Simulation summary

SrO2 [I4/mmm]
functional: r2SCAN+rVV10
modulus of elasticity in shear: 52 GPa
Young modulus: 130 GPa

Sc$_2$Ir$_5$SiB$_2$ [P4/mbm, no. 127], n-type conduction
functional: HSE06 with spin–orbit coupling
Seebeck coefficient (1e+18 cm⁻³ doping, 900 K): -44 μV/K
Seebeck coefficient (1e+19 cm⁻³ doping, 900 K): -44 μV/K
Seebeck coefficient (1e+20 cm⁻³ doping, 900 K): -43 μV/K
Seebeck coefficient (1e+21 cm⁻³ doping, 900 K): -37 μV/K

CuBi2CrO6 [C2/m]
functional: PET-OMat-S (machine-learned potential)
remark: doubtful: it relaxed to a cell whose proportions differ from the given one's by over 8%; without LO-TO splitting
ω$_{max}$(Γ): 603 cm⁻¹

NaRhSe$_2$ [R$\bar{3}$m, no. 166]
functional: GGA-PBEsol
directional harmonic mean hole mass ⟨1/m$_h$*⟩⁻¹: 1.496 mₑ
shear modulus (VRH average): 28.09 GPa
polycrystalline Young's modulus (Hill): 72.60 GPa
C11: 130.7 GPa
C12: 45.23 GPa

rock-salt LaS [Fm-3m]
functional: r2SCAN+rVV10
one-dimensional r.m.s. amplitude of vibration of lanthanum atoms at 298 K: 0.082 Å
one-dimensional r.m.s. amplitude of vibration of sulfur atoms at 298 K: 0.083 Å

Fd$\bar{3}$m MgAl$_2$O$_4$(100)/I$\bar{4}$ ZnAl$_2$Se$_4$(100) stack
functional: r2SCAN+rVV10
minimum distance across the interface d$_{min}$: 1.77 Å

K$_3$TaSeS$_3$ [R3m, no. 160]
functional: a learned potential, harmonic, on a structure that the potential relaxed and DFT didn't
frequency of the softest zone-centre optic mode with a machine-learning interatomic potential (negative when imaginary): 61 cm⁻¹
MLIP highest zone-center phonon frequency without the non-analytical correction: 429 cm⁻¹
MLIP-predicted frequency of the softest cell-doubling mode (negative for an unstable mode): -36 cm⁻¹
imaginary soft-mode frequency from an ML potential (most negative value, 0 if none): -36 cm⁻¹
phonon ω$_{max}$ (MLIP): 439 cm⁻¹

Fd$\bar{3}$m YRh$_2$(100)/R$\bar{3}$m Bi$_2$GeTe$_4$(0001) stack
functional: r2SCAN+rVV10
remark: this method failed a lab check: work of separation
interfacial work of separation: 2.15 J/m2

Ba$_3$LaTe$_4$(010) surface [Cmmm, no. 65], Te termination above 2 Ba and, on the other side, BaLaTe$_2$ termination above Te
functional: r2SCAN+rVV10
mean E$_{surf}$: 0.44 J/m2
mean surface stress (f$_{xx}$ + f$_{yy}$)/2 (tension positive): 0.5 N/m

a-ZrO$_2$-Al$_2$O$_3$-TeO$_2$ (molar ratio 70.3:21.2:8.5)
functional: r²SCAN
remark: a learned potential made the glass
DC dielectric constant: 17.9

Ti$_2$VRh$_9$ [P4/mmm, no. 123]
functional: r²SCAN
modulus of elasticity in shear: 150 GPa
Young modulus: 378 GPa
Poisson's ratio (μ): 0.26
ρ$_{calc}$: 10.8 g cm⁻³
bulk modulus of elasticity: 261 GPa
universal anisotropy index (5G_V/G$_R$ + K$_V$/K$_R$ − 6): 0.45

SrY$_3$Te$_4$ [Pm$\bar{3}$m, no. 221]
functional: r2SCAN, from the optical spectrum
intraband plasma energy ħω_p: 4.86 eV

amorphous Zr2Al2O7, Y on Zr's site, mean over sites
functional: HSE
remark: this method missed its lab check; a learned potential made the glass; only 3 of 6 sites gave a value
0 → -1 charge transition level above the valence band top, atoms fixed in the relaxed structure of charge state 0: 2.38 eV
vertical charge transition level below the CBM, charge 0 to -1: 2.94 eV

Y$_4$IrSi$_7$ [P$\bar{6}$m2, no. 187], mid pair
functional: r2SCAN+rVV10
remark: doubtful
density of states within about 0.4 eV of the Fermi energy: 0.335 states/eV per atom

Co$_3$Al$_4$ [R$\bar{3}$m, no. 166]
functional: r2SCAN, with independent particles
film k at 193 nm: 2.28
film n at 193 nm: 1.96

H$_3$OBr [R3m, no. 160], 2D sheet, 1L
functional: HSE06+D3
cleavage energy: 0.14 J/m2

BeS [P$\bar{3}$m1, no. 164]
functional: rev-vdW-DF2
E − E$_{WZ}$: 130.2 meV atom⁻¹

Mg3ZnO4 [Pm-3m], interstitial Mg, in the growth that favours it most
functional: r2SCAN with HSE06 band edges
remark: further charges may be stable
midgap formation energy: 6.12 eV

Pb2ZnSn2S5 [R-3m]
functional: PET-OMat-S (machine-learned potential)
ΔE$_f$: -0.45 eV/atom

CaCePa2O8 [I-4m2]
functional: r²SCAN
nearest-neighbour bond length d(Pa–O): 2.29 Å
nearest-neighbour bond length d(Ce–O): 2.35 Å
nearest-neighbour bond length d(Ca–O): 2.41 Å

Rb2Ag2NpSe4 [C2/m]
functional: r2SCAN+rVV10 shifted to the HSE06 gap
computed absorption onset relative to the band gap: 0.30 eV
photon energy hν at the 10 per micron onset of direct absorption: 2.31 eV
α$_{dir}$(589 nm): 4.6 per μm
limiting efficiency of a 0.5-micrometre-thick solar cell based on the direct absorption spectrum: 23.8 %

RbLuO$_2$ [R$\bar{3}$m, no. 166]
functional: HSE
computed direct band gap: 5.16 eV
computed SOC-corrected band gap: 4.97 eV
computed minimum direct band gap with spin-orbit coupling: 5.11 eV

Bi$_3$AlO$_6$ [Cmc2$_1$, no. 36]
functional: r²SCAN
maximum electronic contribution to the Pockels coefficient: 0.84 pm/V

Ho4FeGa12 [Im-3m]
functional: r²SCAN
Fermi-level DOS projected onto Ho 5d orbitals (per eV per Ho atom): 0.23
Fermi-level DOS projected onto Fe 3d orbitals (per eV per Fe atom): 0.83
Fermi-level DOS projected onto Ga 4s orbitals (per eV per Ga atom): 0.053
Fermi-level DOS projected onto Ga 4p orbitals (per eV per Ga atom): 0.14